DFT results

FePt₂Cd in P4/mmm, tetragonal by r2SCAN (remark: other calculations of this phase find no net moment) => net moment per formula unit 3.90 μB
Cs₂NiReO₆ in P-1, triclinic by r2SCAN+U (remark: the magnetic order is undecided) => net moment per formula unit 1.0 μB